Calculated properties

According to DFT (r2SCAN), MgAu8Ga2 (P-1, triclinic) has an elastic constant (C45) of -1.1 GPa, an elastic constant (C46) of -4.2 GPa and an elastic constant (C56) of 2.2 GPa.
According to DFT (r2SCAN), CaAgGa2Al (I-4m2, tetragonal) has an elastic constant (C11) of 108 GPa, an elastic constant (C12) of 31.3 GPa, an elastic constant (C13) of 55.7 GPa, an elastic constant (C33) of 126 GPa, an elastic constant (C44) of 38.5 GPa and an elastic constant (C66) of 30.0 GPa.